r²SCAN gives NaBa3N (space group Pm-3m) a total spin moment of 0.00 μB/formula unit. r²SCAN predicts that Ti3CO2 (space group Fddd) has a total spin moment of 0.00 μB/formula unit. r²SCAN gives InTaO3 (space group Fd-3m) a total spin moment of 0.00 μB/formula unit. r²SCAN gives UCo3NiB (space group P6/mmm) a total spin moment of 0.31 μB/formula unit.